1. (010) K2 Li2 S4 Th1 surface in C2/m, #12, film 8.2 angstroms in thickness: DFT (r2SCAN) calculated band gap 1.9 eV
2. Fe2 Mn2 O9 Tc2 in P3̄c1, #165: hybrid DFT (HSE06) calculated band gap 1.9 eV
3. As2 Ca2 Sn1 in P4/mbm, #127: hybrid DFT (HSE06) calculated band gap 0.0 eV
4. Cs3Na6SbAs2O12 in I222, +4.5% shear strain between [010] and [001]: hybrid DFT (HSE06) calculated band gap 4.6 eV
5. ordered Hg₀.₅Mg₀.₅S₀.₇₅Se₀.₂₅ in Pmm2, #25: GW (G₀W₀@r2SCAN) calculated band gap 1.9 eV
6. Bi1 Ca1 Li1 in Pnma, #62: G0W0 with spin-orbit coupling calculated band gap 1.0 eV
7. Mg2Ir2In in P4/mbm: DFT (r2SCAN) calculated band gap 0.0 eV
8. Dy1 N2 S1 Ta1 in P3m1, #156: hybrid DFT (HSE06) (remark: 4f levels left out) calculated band gap 1.8 eV
9. ordered Ga₀.₅Al₀.₅P₀.₇₅Sb₀.₂₅ in Cm, #8: TASK calculated band gap 1.5 eV
10. B1 In3 N8 Y4 in P3m1, #156, P = 5 GPa: hybrid DFT (HSE06) calculated band gap 1.2 eV